Calculated properties

formula  symmetry  method  spin-only magnetisation [T]
Ni9Y2Ca  R3m, #160  r2SCAN + SOC  0.15